Calculations on cadmium telluride (space group Pbca) with PET-OMat-S+D3(BJ) (machine-learned potential) (remark: doubtful: it relaxed to a cell whose proportions differ from the given one's by over 8%) yield a conventional cell volume of 541.8 Å³ and a number of formula units Z of 8.

Calculations on RuGa₂ (space group Fddd) with vdW-DF3-opt2 yield a conventional cell volume of 340.8 Å³ and a number of formula units Z of 8.

With r2SCAN, we obtain for HfZrTi2O8 (space group Cmm2) a conventional cell volume (24 atoms) of 276.9 Å³ and a volume per atom of 11.54 Å³.

With LDA, we obtain for CsKPtF₆ (space group F-43m) a conventional cell volume (Z = 4) of 593.0 Å³.

With PBEsol, we obtain for cubic Sr2NiWO6 (space group Fm-3m) a conventional cell volume (40 atoms) of 482.9 Å³.

Calculations on ZrTiSi₄ (space group Pm) with SevenNet-l3i5 (machine-learned potential) yield a conventional cell volume of 93.14 Å³, a number of atoms in the cell of 6 and a volume per atom of 15.52 Å³.

Calculations on Cu₃ZnO₄ (space group Cmmm) with PBE (remark: doubtful) yield a conventional cell volume of 156.5 Å³ and a number of formula units Z of 2.

With r2SCAN, we obtain for ScTaN₂ (space group P6₃/mmc) a conventional cell volume of 85.76 Å³, a number of atoms in the cell of 8 and a volume per atom of 10.72 Å³.

Calculations on Tl₂SrPbSi₂Te₆ (space group P-31c) with r²SCAN+rVV10 yield a conventional cell volume of 859.4 Å³ and a number of atoms in the cell of 24.

Calculations on Cr2Hf2C3 (space group R3m) with PET-OMat-S (machine-learned potential) yield a conventional cell volume (hexagonal axes, Z = 3) of 243.2 Å³.

Calculations on SrRuSnF (space group P4/nmm) with r2SCAN yield a conventional cell volume of 167.3 Å³ and a number of formula units Z of 2.

With MS-PBEl, we obtain for BaMg (space group Pm-3m) a conventional cell volume (2 atoms) of 84.78 Å³ and a volume per atom of 42.39 Å³.

Calculations on manganese orthosilicate olivine with B3LYP yield a conventional cell volume of 332.6 Å³ and a number of formula units Z of 4.

Calculations on RuCuAl (space group F-43m) with RPBE yield a conventional cell volume (Z = 4) of 186.3 Å³ and a volume per atom of 15.52 Å³.

Calculations on MnSi2 (space group P4/mmm) with r2SCAN yield a conventional cell volume (Z = 1) of 38.40 Å³ and a volume per atom of 12.80 Å³.

With CHGNet 0.3.0 (machine-learned potential), we obtain for SnSi2O6 (space group C2) a conventional cell volume (Z = 2) of 283.3 Å³ and a volume per atom of 15.74 Å³.